First-principles data

crystal & theory & remark & mass density [g/cc] & modulus of elasticity in tension [GPa] & mean coordination number & mean bond length [Å] & formation energy [eV atom⁻¹] \\
\hline
a-Sb43Se25Te21Ge11 & r2SCAN+rVV10 & a learned potential made the glass & 5.597 & 24.469 & 2.787 & 2.743 & -0.036 \\